Calculated properties

- ScGe2BiSe5 [P3m1, No. 156]: LDA volume of the unit cell 217.0 Å³, number of atoms in the cell 9, volume per atom 24.11 Å³
- Rb2CaBr4 [I4/mmm, No. 139]: LAK volume of the unit cell (14 atoms) 547.1 Å³, volume per atom 39.08 Å³
- RuCuO3 [Pmmm, No. 47]: MACE-MPA-0 (machine-learned potential) volume of the unit cell (5 atoms) 56.75 Å³
- cubic scandium mononitride: SCAN volume of the unit cell 90.71 Å³, number of formula units Z 4, volume per atom 11.34 Å³
- SrAl2SnO6 [R32, No. 155]: SevenNet-0 (machine-learned potential) volume of the unit cell (hexagonal axes, Z = 3) 321.5 Å³, volume per atom 10.72 Å³
- GaBNP [Pmc21, No. 26]: vdW-DF2 volume of the unit cell 101.5 Å³, number of formula units Z 2, volume per atom 12.69 Å³
- Zn4In8Se15S [P3m1, No. 156]: r2SCAN volume of the unit cell 741.4 Å³, number of formula units Z 1
- L10 NiPt: PET-OMat-S (machine-learned potential) volume of the unit cell (Z = 1) 26.63 Å³